First-principles data

We ran DFT (r2SCAN) on Ca2PdIn3 intermetallic [Pmm2] and found that its permittivity at 633 nm (ε1) is -5.9 and its permittivity at 633 nm (ε2) is 21.

When HfTiRuIr intermetallic [F-43m] is calculated with DFT (r2SCAN), the permittivity at 633 nm (ε1) is 11 and the permittivity at 633 nm (ε2) is 19.

We ran DFT (r2SCAN) on LuAgSi (lutetium silver silicide) [P-62m] and found that its permittivity at 633 nm (ε1) is 7.9 and its permittivity at 633 nm (ε2) is 18.